When intermetallic Zr$_{2}$Co$_{2}$Al (Immm, #71) is calculated with SevenNet-l3i5 (machine-learned potential), the volume of the unit cell (10 atoms) is 162.1 Å³.
We ran r2SCAN meta-GGA on KZnCO$_{3}$F (P-6m2, #187) and found that its volume of the unit cell is 87.18 Å³, its number of formula units Z is 1 and its volume per atom is 12.45 Å³.
When Ge$_{3}$Si$_{3}$N$_{8}$ (C2, #5) is calculated with GGA-PBE, the volume of the unit cell (28 atoms) is 298.1 Å³.
When TaHfWMo (F-43m) is calculated with r2SCAN meta-GGA, the volume of the unit cell (Z = 4) is 278.2 Å³.